| formula | symmetry | theory | enthalpy of formation [eV per atom] |
|---|---|---|---|
| FeO2Rb | R-3c | r2SCAN+U | -1.8 |